Computed values

PuTiBr6 [C2/m] by r2SCAN+U+rVV10 => magnetic moment 6.0 μB/formula unit
CsRbNi2F8 [#129] by PBE+U => magnetic moment 0.00 μB/formula unit
Mn3CrO6 [Ia-3] by r2SCAN+U => magnetic moment 15.0 μB/formula unit
K7P [#15] by r2SCAN (remark: the magnetic order is undecided) => magnetic moment 0.74 μB/formula unit
Sn2O3 [P21/c] by r2SCAN+rVV10 => magnetic moment 0.00 μB/formula unit
Nb2Fe7 [Fmmm] by r2SCAN (remark: another spin order may be lower) => magnetic moment 13.89 μB/formula unit
Ag2GaBO4 [Pc] by r2SCAN => magnetic moment 0.00 μB/formula unit
SrCaCrReO6 [F-43m] by PW91 (remark: doubtful; another spin order may be lower) => magnetic moment 1.0 μB/formula unit